Calculated properties

Compound	Symmetry	System	Method	Result	experiment
Pd2Si	I4/mmm	-	DFT-r2SCAN	electron-phonon coupling parameter λ_ep 0.27; share of the total EPC constant due to the three lowest-frequency phonon branches 61 %; T_c 0.00 K; anisotropic superconducting transition temperature 0.00 K; Sommerfeld constant γ including the electron-phonon factor (1 + λ) 2.9 mJ/(K² mol of formula units); spin-summed Fermi-level DOS 0.32 per eV per atom	Pd2Si (P-62m): Sommerfeld coefficient 1.659 mJ/(mol K²) (low-temperature specific heat)
NdSc7Hf8N16	R-3m	element: Nd	r²SCAN, harmonic, at constant volume	r²SCAN-calculated harmonic lattice heat capacity C_v at 298 K 621 J/(mol K)	-
CaZrS3	Pnma	-	DFT-r2SCAN	lattice vibrational entropy at 50 K 9.5 J/(mol K); lattice vibrational entropy at 100 K 38.0 J/(mol K); lattice vibrational entropy at 200 K 97.0 J/(mol K); lattice vibrational entropy at 298 K 140.0 J/(mol K); lattice vibrational entropy at 600 K 223.0 J/(mol K); lattice vibrational entropy at 1000 K 285.5 J/(mol K)	-
NiO4Rh	Cmmm	-	r²SCAN+U	E above hull 90 meV/atom; Fermi-level density of states 0.43 per eV per atom; unenhanced Sommerfeld coefficient γ 6.12 mJ/(mol K²); density 6.32 g/cm³	-